Simulation summary

r²SCAN run on SrMgZn2O4 (I-42m, no. 121) finished: shear modulus G = 39.1 GPa, E = 104 GPa, Poisson coefficient = 0.33, density = 5.02 g cm⁻³, B = 79.9 GPa, universal anisotropy index (5G_V/GR + KV/KR − 6) = 2.4
r²SCAN run on Sc4As3Te (0001) surface (P63/mmc, no. 194), top layer a half-occupied layer of Te, then Sc finished: vertical relaxation of surface tellurium (negative towards the centre of the slab) = -0.02 Å
HSE06 with spin–orbit coupling run on AgAlSnS4 (Imma, no. 74) finished: undoped a-axis Seebeck coefficient at 900 K = -428 uV/K, undoped thermopower at 900 K with ∇T along b = -472 uV/K, intrinsic Scc(900 K) = -418 uV/K
r²SCAN run on Pd5InAl2 (I4/mmm) finished: principal component of the electric field gradient at the aluminum site = -0.49 ×10²¹ V/m², quadrupole asymmetry parameter for aluminum = 0.00, magnitude of e²qQ/h at the Al site = 1.73 MHz, frequency of the uppermost Al NQR line = 0.519 MHz
optB88-vdW run on Au2CdSiTe4 (I-42m, no. 121) finished: volume per atom = 32.4 Å3/atom
HSE run on a-La40O60, Cr_La, mean across sites (remark: this method missed its lab check; a learned potential made the glass) finished: vertical trap level above the valence band edge for q = +1 → 0 = 4.20 eV, Ec − E_vert(+1→0) = 0.56 eV, vertical trap level above the valence band edge for q = 0 → +1 = 0.52 eV, Ec − E_vert(0→+1) = 4.24 eV, vertical trap level above the valence band edge for q = 0 → -1 = 4.53 eV, Ec − E_vert(0→-1) = 0.21 eV
r2SCAN+rVV10 run on a-TiO2–Nb2O5–Sc2O3–ZrO2 (74.3 mol% TiO2, 13.8 mol% Nb2O5, 6 mol% Sc2O3, 6 mol% ZrO2) (remark: a learned potential made the glass) finished: ion-clamped dielectric constant = 5.25, static dielectric constant = 30.2
r²SCAN run on Cs2NaTaSe4 (I-42m, no. 121) finished: volume per atom = 35.6 Å3/atom
r2SCAN+U+rVV10 run on KNaCoCl4 (P21/m, no. 11) finished: E(VB) − E(VB−1) in the spin channel of the valence-band maximum = 0.00 eV
r2SCAN with spin–orbit coupling run on SrInAlTe4 (P4/nbm, no. 125) (remark: The undoped crystal's own electrons and holes change the coefficient by 10 μV/K or more up to 10¹⁸ per cm³ at 900 K, and the second set's often at heavier doping and lower temperature too. Those values hang on the gap, and on giving electrons and holes the same relaxation time. r2SCAN usually makes a gap too narrow. HSE06 gives these bands a gap of 1.27 eV) finished: Seebeck coefficient S of the undoped material at 600 K = -507 uV/K, Seebeck coefficient S of the undoped material at 900 K = -379 uV/K
HSE run on cubic CdTe, Br_Te–V_Cd pair (remark: shallow levels aren't counted) finished: most positive stable net charge = 1 e, lowest stable charge state q_min = -1 e
r²SCAN run on beta-MoSi2 (10-10) surface, top layer Mo, then 2 Si, from the bulk band edges finished: conduction band minimum below the vacuum level = 3.33 eV
r2SCAN+U+rVV10 run on Ni3O(OH)4 (P-3m1, no. 164) finished: energy above the convex hull = 17 meV per atom, density = 4.57 g cm⁻³
r²SCAN run on La3IrPt2Ga3 (P-62m) finished: number of electrons in occupied 5d states per Pt atom = 8.9, EF-referenced center of mass of the occupied Pt 5d partial DOS = -3.47 eV, number of electrons in occupied 4s states per Ga atom = 1.2, EF-referenced center of mass of the occupied Ga 4s partial DOS = -6.27 eV, number of electrons in occupied 4p states per Ga atom = 2.1, EF-referenced center of mass of the occupied Ga 4p partial DOS = -2.77 eV
r2SCAN+rVV10 run on Y6BiSb3Te2 (C2/m) finished: C44 = 69.4 GPa, C55 = 33.2 GPa, C66 = 28.9 GPa, C15 = 18.6 GPa, C25 = -10.0 GPa, C35 = -8.0 GPa
r²SCAN run on wurtzite-stannite Cu2MgSiS4 finished: phonon contribution to the Helmholtz free energy (T = 50 K) = 45 meV per atom, phonon contribution to the Helmholtz free energy (T = 100 K) = 42 meV per atom, phonon contribution to the Helmholtz free energy (T = 200 K) = 28 meV per atom, phonon contribution to the Helmholtz free energy (T = 298 K) = 4 meV per atom, phonon contribution to the Helmholtz free energy (T = 600 K) = -109 meV per atom, phonon contribution to the Helmholtz free energy (T = 1000 K) = -316 meV per atom